Calculated properties

Task: estimate the DFT-PBEsol result for ScHfIrCo [F-43m].
Answer: Poisson's ratio (Voigt–Reuss–Hill average) 0.329, longitudinal acoustic velocity (polycrystalline average) 4.619 km/s, polycrystalline transverse sound velocity 2.332 km/s and θ_D^el 309.6 K